crystal & symmetry & system & functional & result \\
\hline
LaNiPN & P4/nmm & (101) facet, terminated by La over Ni & DFT-r2SCAN & outward displacement of the outermost La atoms relative to the slab centre -0.25 angstrom \\
CuZr2S4 & Fd-3m & (110) surface, ending in half a plane of ZrS2 over CuZrS2 & DFT-r2SCAN & outward displacement of the outermost Zr atoms relative to the slab centre -0.39 angstrom \\